Computed values

## BaPbSn2O6 (I-42m)
SevenNet-0 (machine-learned potential) results
volume of the unit cell (Z = 2): 287.3 Å³